First-principles data

r²SCAN predicts that β-GaS (P6$_3$/mmc, no. 194) has an electron-phonon contribution to the band gap temperature coefficient at 300 K (fixed lattice) of -0.45 meV/K, a fixed-lattice el-ph contribution to ΔE$_g$(ZPR) of -106 meV and a constant-volume vibrational band-gap renormalisation at 300 K of -194 meV.
r²SCAN predicts that hexagonal AlCOSc (P6$_3$mc, no. 186) has a slope of E$_g$(T) at T = 300 K of -0.17 meV/K, an energy gap shift due to zero-point motion of -203 meV, a ΔE$_g$ at 300 K relative to the static-lattice gap of -222 meV, a change in band gap from 0 to 300 K of -19 meV and a directionally averaged high-frequency permittivity of 7.00.